DFT results

NiMnO(BO3) (Pc) | r2SCAN+U | conduction-band density-of-states effective mass 7.8 m_e | CB effective density of states at room temperature 5.5e+20 cm⁻³ | gap to the next-higher conduction band in the same spin channel 0.00 eV | hole effective mass 5.0 m_e | density of states effective mass of holes 6.0 m_e | effective DOS N_v (T = 300 K) 3.7e+20 cm⁻³
Rb2Co2PtS4 (Fmmm) | r2SCAN meta-GGA | energy offset ΔE to the next same-spin valence band 0.02 eV
BiSc(PO4)2 (P-3m1) | r2SCAN meta-GGA | valence-band separation E_v1 − E_v2 0.09 eV
C11H13NO3S (P-1) | r2SCAN+rVV10 shifted to the HSE06 gap | RI (long-wavelength limit) 1.76 | high-frequency dielectric constant 3.11 | refractive index at 589 nm 1.81 | long-wavelength birefringence 0.291 | Δn(589 nm) 0.352 | Abbe coefficient 18
Rb2TlCu2Cl6 (P-1) | r2SCAN+U+rVV10 | mean atomic volume 28 Å³ per atom
KAuAsS3 (C2/m) | HSE06 hybrid DFT | calculated direct gap E_g^dir 2.14 eV | calculated band gap with SOC 1.77 eV | calculated minimum vertical band gap in the presence of SOC 2.09 eV
Sc2Mo4Co3C3 (C2/c) | r2SCAN meta-GGA | mean atomic volume 13 Å³ per atom
BaAs2 (Pc), O dopant on an As site (O_As), Wyckoff position 2a (0.9, 0.35, 0.71) | HSE06 hybrid DFT | E(−1/+1) - E_VBM 0.25 eV | E_CBM - E(−1/+1) 0.58 eV
Ti4MnIr (P4/mmm) | r2SCAN meta-GGA | Drude plasma energy ħΩ_p 3.57 eV | root-mean-square Fermi velocity 2.74 ×10⁵ m/s | ρ_0 × λ 10.9 ×10⁻¹⁶ Ω m² | smallest principal plasma frequency 1.40 eV | maximum Drude plasma frequency 4.26 eV | ρ × λ (best axis) 7.62 ×10⁻¹⁶ Ω m²
Hf3SnO8 (P2), F dopant on an O site (F_O), 2e site (0.28, 0.21, 0.82) | r2SCAN with HSE06 band edges | no-phonon line energy for hole trapping by the defect in charge state -1 4.09 eV | structural relaxation energy after a defect of charge -1 captures a hole 1.27 eV | ⟨ħω⟩ (h⁺ capture, initial q = -1) 62 meV | Huang–Rhys factor (lower bound) for hole capture in the -1 charge state 20.3 | ΔE_b (classical, nonradiative hole capture, q = -1) 1.58 eV | emission maximum assuming radiative hole capture by a center of charge -1 2.83 eV
Y4Ga2Si5 (P2/m) | r2SCAN meta-GGA | average imaginary part of the interband relative permittivity (800–2500 nm) 26
MnIr (110) on a GaAs (110) substrate | r2SCAN+rVV10 (remark: this method failed a lab check: work of separation) | work of separation W_sep 2.81 J/m²
Mg(NH3)2Cl2 (C2/m), vacant Cl site (Va_Cl) | DD-RSH-CAM (remark: The perfect crystal gains by a distortion that a defect or a carrier set off in another calculation, so it is probably unstable at 0 K, and these numbers are for the undistorted form) | E(0/+1) - E_VBM 6.40 eV | E_CBM - E(0/+1) 2.27 eV | E(−1/0) - E_VBM 7.07 eV | E_CBM - E(−1/0) 1.60 eV
CrSbS3 (Pnma) | DFT (PBEsol) | mean atomic volume 19 Å³ per atom
K2CaSn2S4 (C2/m) | r2SCAN+rVV10 | mean atomic volume 30 Å³ per atom
L12-ordered Mn3Ir | r2SCAN meta-GGA | largest atomic magnetic moment 3.74 μB | volume magnetization μ_0M 0.78 T | absolute DOS spin polarization at E_F 37 % | ferromagnetic stabilization energy relative to the lowest competing magnetic order -398.9 meV per magnetic atom; vs experiment: ordered moment 2.6 μB (L12 (AuCu3 type), for Mn)